Computed values

Ca2Mg5Ag4 (#69) / DFT-r2SCAN / states at the Fermi level per eV per atom of its element (Ca 3d): 0.62 / states at the Fermi level per eV per atom of its element (Ag 4d): 0.024
BaPt2BiSb (#11) / r2SCAN+rVV10 / states at the Fermi level per eV per atom of its element (Ba 5d): 0.41 / states at the Fermi level per eV per atom of its element (Pt 5d): 0.35 / states at the Fermi level per eV per atom of its element (Bi 6s): 0.051 / states at the Fermi level per eV per atom of its element (Bi 6p): 0.42 / states at the Fermi level per eV per atom of its element (Sb 5s): 0.047 / states at the Fermi level per eV per atom of its element (Sb 5p): 0.54
ScPt2Au (I4/mmm) / DFT-r2SCAN / states at the Fermi level per eV per atom of its element (Sc 3d): 0.37 / states at the Fermi level per eV per atom of its element (Pt 5d): 0.22 / states at the Fermi level per eV per atom of its element (Au 5d): 0.058
Y3Mg2AgAu2In (#38) / DFT-r2SCAN / states at the Fermi level per eV per atom of its element (Y 4d): 1.05 / states at the Fermi level per eV per atom of its element (Ag 4d): 0.036 / states at the Fermi level per eV per atom of its element (Au 5d): 0.062 / states at the Fermi level per eV per atom of its element (In 5s): 0.040 / states at the Fermi level per eV per atom of its element (In 5p): 0.59
BaAuZn11 (C2/m) / DFT-r2SCAN / states at the Fermi level per eV per atom of its element (Ba 5d): 0.96 / states at the Fermi level per eV per atom of its element (Au 5d): 0.079 / states at the Fermi level per eV per atom of its element (Zn 3d): 0.007
Zr2CO (#166) / DFT-r2SCAN / states at the Fermi level per eV per atom of its element (Zr 4d): 0.43 / states at the Fermi level per eV per atom of its element (C 2p): 0.061 / states at the Fermi level per eV per atom of its element (O 2p): 0.075
La5Y3S8 (R-3m) / DFT-r2SCAN / states at the Fermi level per eV per atom of its element (La 5d): 0.80 / states at the Fermi level per eV per atom of its element (La 4f): 0.20 / states at the Fermi level per eV per atom of its element (Y 4d): 0.64 / states at the Fermi level per eV per atom of its element (S 3p): 0.066
YRuAl (Pbcm) / DFT-r2SCAN / states at the Fermi level per eV per atom of its element (Y 4d): 0.59 / states at the Fermi level per eV per atom of its element (Ru 4d): 0.65 / states at the Fermi level per eV per atom of its element (Al 3p): 0.49